r2SCAN run on Zr3Al2O [P4_132, cubic], (111) facet, top layer Al, then Zr3O finished: work function = 3.68 eV
r2SCAN+rVV10 run on P21/m Ir4Si5(001) on P42/mnm MnF2(101) (remark: this method failed a lab check: work of separation) finished: work of separation = 1.10 J/m²
r2SCAN run on Ti5CrSb2 [I4/mcm] finished: field gradient Vzz (Cr) = -1.97 ×10²¹ V/m², field gradient's asymmetry (Cr) = 0.00, quadrupole coupling size (Cr) = 7.14 MHz, highest NQR line (Cr) = 3.57 MHz, field gradient Vzz (Sb) = -12.9 ×10²¹ V/m², field gradient's asymmetry (Sb) = 0.99
r2SCAN with HSE06 band edges run on AgTaS3 [Cmcm, orthorhombic], Pm_Ag (remark: further charges may be stable; 4f levels left out) finished: transition level above valence band (+2/+1) = 0.28 eV, transition level below conduction band (+2/+1) = 0.11 eV, transition level above valence band (+1/0) = 0.36 eV, transition level below conduction band (+1/0) = 0.03 eV
r2SCAN with HSE06 band edges run on NdBi2O4Br [P4/mmm, tetragonal], N_O, at the allowed chemical potentials that minimize its formation energy finished: formation energy with Fermi level at valence band top (charge +2) = 0.91 eV, formation energy with Fermi level at valence band top (charge 0) = 3.40 eV, formation energy with Fermi level at valence band top (charge -1) = 4.81 eV
PBEsol run on UBiTe [P4/nmm, tetragonal], (101) facet, film thickness 7.8 Å finished: work function = 4.27 eV
r2SCAN run on Rb2NaGaO3 [C2/m] finished: theoretical band gap = 3.32 eV
r2SCAN run on ZnP2N4 [R-3, rhombohedral] finished: isochoric specific heat at 298 K = 0.544 J/(g K)